compound, space group, theory, calculated lowest direct bandgap [eV], calculated SOC-corrected band gap [eV]
RbBiNiBr6, P312, HSE06, 3.48, 3.27
Br2 Pd2 S1, "I4₁/amd, No. 141", HSE06, 2.31, 1.96